DFT results

According to DFT-LDA, Cd3Mg3S8Zn2 (space group #6) has a conventional cell volume of 345.9 Å³ and a number of atoms in the cell of 16. According to r2SCAN+rVV10, boron monosulfide (space group #42) has a conventional cell volume (Z = 8) of 222.5 Å³ and a volume per atom of 13.91 Å³.